DFT results

Crystal & Symmetry & System & Theory & Remark & Result \\
\hline
Fm-3m Pt(100) on Fd-3m LaRu2(100), fit 2 & - & - & r2SCAN+rVV10 & - & work of separation (WoS) 4.55 J/m2; minimum interfacial distance 2.65 Å; work function of Pt minus that of LaRu$_2$ 2.17 eV \\
hexagonal Hf$_2$Co$_3$Ga & P6$_3$/mmc & - & DFT-r2SCAN & - & antiferromagnetic-to-paramagnetic transition temperature 374 K; mean-field transition temperature T$_{MF}$ 808 K; paramagnetic Curie–Weiss temperature 667 K; magnon bandwidth W 661 meV; maximum magnon velocity 28 km/s \\
rhombohedral Mg$_4$SnSi & R$\bar{3}$m & - & DFT-r2SCAN & - & optical permittivity ε$_{opt}$ 14.0; ε$_{ionic}$ 7.27; RI 3.74; Δn 0.014; normal-incidence reflectivity from ε$_∞$ 0.335; electronic polarizability volume 27.3 Å³ per formula unit \\
monoclinic CuMg(SO$_4$)$_2$ & P2$_1$/c & - & DFT-r2SCAN & - & elastic stiffness C46 -0.7 GPa \\
tetragonal CsKRb$_2$Mg$_4$Bi$_4$ & I4mm & - & DFT (LDA) & - & frequency of the lowest Γ-point optical mode (negative values denote imaginary frequencies) 49.52 cm⁻¹ \\
P63/mmc Zr(0001) on F-43m CuCl(110) & - & - & r2SCAN+rVV10 & - & minimum interfacial distance 2.60 Å; interface dipole potential step ΔV -0.41 eV \\
orthorhombic Hf$_4$Zr$_2$FeAs$_2$ & Amm2 & - & SevenNet-0 (machine-learned potential) & - & V/N 19.1 Å3/atom \\
tetragonal Li$_2$Sr$_2$Nb$_3$O$_{10}$ & I4/mmm & - & DFT-r2SCAN & - & V/N 12.2 Å3/atom \\
rhombohedral Na$_2$Li$_2$CaP$_2$ & R$\bar{3}$m & -1.6% uniaxial deformation along [1$\bar{1}$00] & DFT-HSE06 & - & calculated smallest direct gap 1.998 eV \\
a-Ti$_{33.33}$O$_{66.67}$ & - & Os replacing Ti, site average & DFT-HSE06 & this method failed its lab check; a learned potential made the glass & (2+/+) defect level above the top of the valence band 1.82 eV; (2+/+) defect level below the bottom of the conduction band 2.42 eV; (+/0) defect level above the top of the valence band 2.68 eV; (+/0) defect level below the bottom of the conduction band 1.56 eV; (0/-) defect level above the top of the valence band 3.28 eV; (0/-) defect level below the bottom of the conduction band 0.97 eV \\
orthorhombic Ba$_6$Zn$_2$HgIn$_3$ & Immm & - & MACE-MPA-0 (machine-learned potential) & - & V/N 37.3 Å3/atom \\
monoclinic KSnFBr$_2$ & P2$_1$/m & sheet, 2-layer & PET-MAD-S 1.6+D3(BJ) (machine-learned potential) & - & cleaving energy 0.27 J/m2 \\